Computed values

When IrMgNd4 (No. 216) is calculated with DFT-PBEsol, the mass density is 7.73 g cm⁻³, the E_hull (compound itself excluded from the hull) is -12 meV per atom and the N(EF) is 0.75 per eV per atom.
When InMn7Ag7GdF48 (No. 1) is calculated with r²SCAN+U, the mass density is 4.62 g cm⁻³ and the E_hull (compound itself excluded from the hull) is 17 meV per atom.
We ran r²SCAN+U on TiGe2O6 (No. 136) and found that its mass density is 5.50 g cm⁻³ and its E_hull (compound itself excluded from the hull) is 29 meV per atom.
When ScSbSe2S (No. 62) is calculated with DFT (r2SCAN), the mass density is 4.52 g cm⁻³, the E_hull (compound itself excluded from the hull) is 58 meV per atom and the E_coh per atom is 4.06 eV per atom.
When ZnCr3B (No. 99) is calculated with DFT (r2SCAN), the mass density is 5.72 g cm⁻³, the E_hull (compound itself excluded from the hull) is 444 meV per atom, the E_coh per atom is 3.38 eV per atom and the N(EF) is 0.30 per eV per atom.
We ran r²SCAN+U on MnO (manganous oxide) (No. 176) and found that its mass density is 3.68 g cm⁻³ and its E_hull (compound itself excluded from the hull) is 101 meV per atom. As measured, MnO (Fm-3m) has a density of 5.37 g/cm³ (296 K).
We ran r²SCAN+rVV10 on Bi2SnNa3 (No. 123) and found that its mass density is 6.20 g cm⁻³, its E_hull (compound itself excluded from the hull) is 41 meV per atom, its E_coh per atom is 2.31 eV per atom and its N(EF) is 0.39 per eV per atom.
When NaAsTe2 (No. 15) is calculated with r²SCAN+rVV10, the mass density is 4.81 g cm⁻³, the E_hull (compound itself excluded from the hull) is 25 meV per atom and the E_coh per atom is 2.72 eV per atom.